Simulation summary

[hybrid DFT (HSE06)] La3ScNi8 (Cm), neutral La vacancy (next to 1 La, 12 Ni and 3 Sc), 36-atom cell, from the pure elements (remark: doubtful: it includes the strain energy of another functional's geometry): defect formation energy = -1.20 eV
[PET-OMat-S (machine-learned potential)] ordered Ba0.25Ca0.75Al2 (P3m1), neutral Ca_Al defect (site 2 of 4), pure-element reservoirs, 36-atom supercell: defect formation energy = 0.97 eV
[DFT (r2SCAN)] YInO3 (yttrium indium oxide) (P63cm), neutral Vac_Y defect, Wyckoff position 2a at (0, 0, 0), Y-rich limit: defect formation energy = 14.33 eV
[DFT (r2SCAN)] CaY2S4 (calcium yttrium sulfide) (Pnma), neutral Vac_Y defect, 4c position, (x, y, z) = (0.35, 0.25, 0.3), yttrium-rich environment: defect formation energy = 9.39 eV
[hybrid DFT (HSE06)] HfTi2NbN4 (hafnium titanium niobium nitride) (P4mm), neutral Ti_Nb defect, pure-element reservoirs, 32-atom supercell (remark: doubtful: it includes the strain energy of another functional's geometry): defect formation energy = -1.48 eV
[DFT (r2SCAN)] BiMg2VO6 (bismuth magnesium vanadium oxide) (Cmcm), neutral Va_O defect, in the oxygen-rich limit, 8e position at fractional coordinates 0.17, 0, 0: defect formation energy = 4.58 eV
[DFT (r2SCAN)] La2Pd4NiSb3 (lanthanum palladium nickel antimonide) (P-4m2), neutral Vac_Pd defect (site 2 of 3), pure-element reservoirs, 30-atom supercell: defect formation energy = 1.06 eV
[SG4] Sn4Ge4SeTe7 (P1), neutral Sn-on-Te antisite (site 6 of 7), 32-atom cell, from the pure elements (remark: doubtful: it includes the strain energy of another functional's geometry): defect formation energy = 1.28 eV
[DFT (r2SCAN)] Ti-V-Rh compound Ti5VRh6 (Immm), neutral Va_Rh defect, μ_Rh at the Rh-rich limit: defect formation energy = 2.67 eV
[DFT (r2SCAN)] In2Al4AsSb5 (P1), neutral As_Sb defect (site 1 of 5), pure-element reservoirs, 24-atom supercell: defect formation energy = -0.43 eV
[DFT (r2SCAN)] Sr-Pd-Au-Ga compound Sr2Pd4AuGa3 (P-4m2), neutral Au_i defect, pure-element reservoirs, 30-atom supercell (remark: doubtful: a label or description may not fit the structure that was computed): defect formation energy = 0.22 eV
[DFT (PBEsol)] CaPb4S5 (calcium lead sulfide) (I4/m), neutral Vac_S defect (next to 1 Ca and 5 Pb), pure-element reservoirs, 30-atom supercell: defect formation energy = 2.46 eV
[hybrid DFT (HSE06)] MnPd3 (P63/mmc), neutral Mn vacancy, 24-atom cell, Mn-rich (remark: doubtful: it includes the strain energy of another functional's geometry): defect formation energy = 3.17 eV
[DFT (PBEsol)] ordered Ge0.5Si3.5C (R3m), neutral Vac_Si defect (site 2 of 7), pure-element reservoirs, 30-atom supercell: defect formation energy = 1.04 eV
[DFT (r2SCAN)] Ba2GaAsO (P-1), neutral Vac_As defect, pure-element reservoirs, 30-atom supercell: defect formation energy = 3.26 eV
[DFT-LDA] Mg-Ni-Sn compound Mg14NiSn (P-6m2), neutral Vac_Mg defect (next to 10 Mg and 2 Ni), pure-element reservoirs, 32-atom supercell (remark: doubtful: it includes the strain energy of another functional's geometry): defect formation energy = 0.60 eV
[r²SCAN+rVV10] Cu2SnTe3 (Imm2), neutral Te vacancy, site 2b at 0 0.5 0.22, Te-rich: defect formation energy = 1.31 eV
[r²SCAN+rVV10] Mo2CuAl9 (P312), neutral C interstitial, 36-atom cell, from the pure elements: defect formation energy = 1.00 eV
[vdW-DF3-opt1] ordered Hf0.75Ti0.25Ir3 (P4/mmm), neutral C_i defect, pure-element reservoirs, 32-atom supercell (remark: doubtful: it includes the strain energy of another functional's geometry): defect formation energy = 0.11 eV
[hybrid DFT (HSE06)] ScAgSe2 (scandium silver selenide) (P-421m), neutral Vac_Sc defect, pure-element reservoirs, 32-atom supercell (remark: doubtful: it includes the strain energy of another functional's geometry): defect formation energy = 7.15 eV
[DFT (PBEsol)] Ba8Bi5Te (barium bismuth telluride) (I-4), neutral C_i defect, pure-element reservoirs, 28-atom supercell: defect formation energy = 3.24 eV
[PET-OMat-S (machine-learned potential)] Zr2Ru3PdSi3 (zirconium ruthenium palladium silicide) (Amm2), neutral Vac_Ru defect (site 2 of 2), pure-element reservoirs, 36-atom supercell: defect formation energy = 1.94 eV
[OFR2] Fe3RhSb8 (P2/m), neutral Fe vacancy (site 2 of 2), 24-atom cell, from the pure elements (remark: doubtful: it includes the strain energy of another functional's geometry): defect formation energy = 1.07 eV
[SevenNet-l3i5 (machine-learned potential)] Ni-Cu compound NiCu4 (I4/mmm), neutral Vac_Ni defect, supercell size: 25 atoms, chemical potential limit: Ni-rich: defect formation energy = 1.00 eV